Simulation summary

* H₃NiTa (Cmcm, #63), element: H: a learned potential, harmonic, at constant volume, on a structure that the potential relaxed and DFT didn't MLIP harmonic CV(298 K) 60.0 J/(mol K)
* dicalcium silicate (Ca2SiO4) (P2₁2₁2₁, #19): a learned potential, harmonic, at constant volume, on a structure that the potential relaxed and DFT didn't MLIP harmonic CV(298 K) 125.3 J/(mol K); vs observed: Ca2SiO4 (phase not stated): heat capacity = 128.8 J/(mol K) (single crystal, 298 K)
* La3(CN2)4I (P21/m): a learned potential, harmonic, at constant volume, on a structure that the potential relaxed and DFT didn't MLIP harmonic CV(298 K) 277 J/(mol K)
* C₂HoLiN₄ (C2/m, #12): a learned potential, harmonic, at constant volume, on a structure that the potential relaxed and DFT didn't MLIP harmonic CV(298 K) 132.0 J/(mol K)
* BeCu₂SnTe₄ (I4̄2m, #121): a learned potential, harmonic, at constant volume, on a structure that the potential relaxed and DFT didn't MLIP harmonic CV(298 K) 186.4 J/(mol K)
* BaGe₂Pt (Cmcm, #63): a learned potential, harmonic, at constant volume, on a structure that the potential relaxed and DFT didn't MLIP harmonic CV(298 K) 96.4 J/(mol K)
* GeOs₂SSe₂ (P2₁, #4), element: Ge: a learned potential, harmonic, at constant volume, on a structure that the potential relaxed and DFT didn't MLIP harmonic CV(298 K) 135.0 J/(mol K)
* Na3PO4 (Pnma): a learned potential, harmonic, at constant volume, on a structure that the potential relaxed and DFT didn't MLIP harmonic CV(298 K) 144.8 J/(mol K); vs observed: Na3PO4 (tetragonal, P-421c): heat capacity = 153.47 J/(mol K) (298 K)
* MgZrGe (Pnma), element: Ge: a learned potential, harmonic, at constant volume, on a structure that the potential relaxed and DFT didn't MLIP harmonic CV(298 K) 69.0 J/(mol K)
* H₂NiTa (Cmcm, #63), element: H: a learned potential, harmonic, at constant volume, on a structure that the potential relaxed and DFT didn't MLIP harmonic CV(298 K) 51.2 J/(mol K)
* Ir2AlGe2 (P-3m1), element: Ge: a learned potential, harmonic, at constant volume, on a structure that the potential relaxed and DFT didn't MLIP harmonic CV(298 K) 116.5 J/(mol K)
* CdKSb (P4/nmm, #129), element: K: a learned potential, harmonic, at constant volume, on a structure that the potential relaxed and DFT didn't MLIP harmonic CV(298 K) 73.2 J/(mol K)